formula & space group & system & method & Curie-Weiss temperature by linear response [K] \\
\hline
FeMn$_4$ & I4/m & transition: Néel & r2SCAN linear response & -2519 \\